Calculated properties

r²SCAN+rVV10 gives CuSc6Br10 [P-1] a DOS at the Fermi level of 0.41 per eV per atom.
r2SCAN gives the Mg-Co-Ga compound MgCo2Ga [P4/mmm] a DOS at the Fermi level of 0.49 per eV per atom.
r2SCAN predicts that the Sr-In compound SrIn [I4/mmm] has a DOS at the Fermi level of 0.47 per eV per atom.
r2SCAN gives the Pd-Cu-Ga compound Pd2CuGa6 [P-3m1] a DOS at the Fermi level of 0.30 per eV per atom.